Ta₈CoNi₃Al₁₂ (space group R3̄m, no. 166) by r2SCAN meta-GGA → volume of the conventional unit cell (hexagonal axes) 1050 Å³, number of formula units Z 3
In₂AlSb₃ (space group Imm2, no. 44) by DFT (PBEsol) → volume of the conventional unit cell (12 atoms) 391.6 Å³
V₃SBr₆Cl (space group Cm, no. 8) by r2SCAN+U+rVV10 → volume of the conventional unit cell (Z = 2) 548.0 Å³
SrPtPdZn (space group R3m) by HISS+SOC → volume of the conventional unit cell (hexagonal axes, Z = 3) 263.2 Å³, volume per atom 21.93 Å³
HfPt₃Pd₄ (space group Immm, no. 71) by r2SCAN+D3(BJ) → volume of the conventional unit cell (16 atoms) 244.8 Å³
Ba₂HgB₂O₆ (space group R3̄m, no. 166) by MACE-MPA-0 (machine-learned potential) → volume of the conventional unit cell (hexagonal axes, 33 atoms) 485.9 Å³
PtGe (platinum monogermanide) (space group P2₁3, no. 198) by MACE-MPA-0 (machine-learned potential) → volume of the conventional unit cell (8 atoms) 132.7 Å³
Cs₂TlCl₃ (space group Immm, no. 71) by SCAN+rVV10 → volume of the conventional unit cell 456.5 Å³, number of formula units Z 2
AlRuO₃ (space group P1̄, no. 2) by r2SCAN meta-GGA → volume of the conventional unit cell (10 atoms) 96.00 Å³
ordered FeGe₀.₅Si₀.₅ (space group P2₁, no. 4) by SevenNet-0 (machine-learned potential) → volume of the conventional unit cell (8 atoms) 94.65 Å³
TaMoTe3I (space group Pmmn) by r2SCAN+rVV10 → volume of the conventional unit cell (24 atoms) 638.2 Å³
Cu2Te2S (space group C2/m) by r2SCAN+SOC → volume of the conventional unit cell 453.6 Å³, number of formula units Z 4
Pd₇Se₄ (space group P2₁2₁2, no. 18) by r2SCAN meta-GGA → volume of the conventional unit cell (Z = 2) 386.5 Å³
Mg₂NBr (space group R3̄m, no. 166) by DFT-LDA → volume of the conventional unit cell (hexagonal axes, 12 atoms) 177.7 Å³
V₃(PO₄)₂ (vanadium(II) phosphate) (space group P2₁/c, no. 14) by r2SCAN+U → volume of the conventional unit cell (26 atoms) 302.4 Å³, volume per atom 11.63 Å³
Sn₂GeSiO₈ (space group I4̄, no. 82) by DFT-LDA → volume of the conventional unit cell 235.5 Å³, number of formula units Z 2, volume per atom 9.813 Å³
La₂VCrO₆ (space group P4/mmm, no. 123) by SevenNet-0 (machine-learned potential) → volume of the conventional unit cell 123.1 Å³, number of formula units Z 1
VFe₅S₈ (space group Pm, no. 6) by PET-OMat-S (machine-learned potential) → volume of the conventional unit cell (Z = 1) 221.6 Å³, volume per atom 15.83 Å³
TaNbMnRu₃ (space group I4/mmm, no. 139) by MACE-MPA-0 (machine-learned potential) → volume of the conventional unit cell 368.6 Å³, number of atoms in the cell 24, volume per atom 15.36 Å³
InGa3P2As2 (space group Cm) by HSE06 hybrid DFT → volume of the conventional unit cell 366.6 Å³, number of formula units Z 2, volume per atom 22.91 Å³
TiWTa₂Ge₄Si₄ (space group C222, no. 21) by DFT (PBEsol) → volume of the conventional unit cell (Z = 2) 354.3 Å³, volume per atom 14.76 Å³
ordered Sc₀.₅Ga₀.₅N (space group Imma, no. 74) by PET-OMAD-S (machine-learned potential) → volume of the conventional unit cell 331.7 Å³, number of atoms in the cell 32
Zr₆Ni₆TlPb₅ (space group C222, no. 21) by r2SCAN meta-GGA → volume of the conventional unit cell (36 atoms) 713.5 Å³, volume per atom 19.82 Å³
Na₂InGaTe₄ (space group Amm2, no. 38) by r2SCAN meta-GGA → volume of the conventional unit cell 577.7 Å³, number of atoms in the cell 16